Computed values

compound	space group	theory	remark	highest optical phonon frequency at Γ [1/cm]
ordered Cd0.5Zn0.5Te	P3m1, trigonal	PET-OMAD-S (machine-learned potential)	without LO-TO splitting	176
Be5Pd	F-43m, cubic	DFT-LDA	without LO-TO splitting	879